Simulation summary

Q: What does r2SCAN give for La₆CoNi₂ in #14?
A: The magnitude of CQ(Ni) is 22.3 MHz and the highest zero-field quadrupole resonance frequency of the Ni nuclei is 11.3 MHz.

Q: What does r2SCAN give for Mg₂Pd₂Au₃ in #12 (remark: metallic, and in good metals electrons carry most of the heat)?
A: The Pugh's ratio B/G is 3.37, the P-wave velocity VP is 3.81 km s⁻¹, the transverse acoustic velocity is 1.76 km s⁻¹, the mean acoustic wave velocity is 1.98 km s⁻¹, the Debye temp. is 231 K and the minimum lattice thermal conductivity κ_min is 0.63 W/(m K).